## AlTiN (R-3m)
r2SCAN results
magnetic moment per formula unit: 0.00 μB

## ZrPtCd2 (F-43m)
HSE06 results
magnetic moment per formula unit: 0.00 μB

## Mn3Ni3BiP2 (P-6)
r2SCAN results
remark: another spin order may be lower
magnetic moment per formula unit: 10.94 μB

## W5Re2O22 (P-1)
r2SCAN+U+rVV10 results
magnetic moment per formula unit: 0.00 μB